We ran PET-OMat-S (machine-learned potential) on Cd2HgZn3S6 (P3m1) and found that its unit cell volume (Z = 1) is 278.4 Å³.
We ran r2SCAN+rVV10 on BeScI (P-3m1) and found that its unit cell volume (Z = 2) is 137.6 Å³.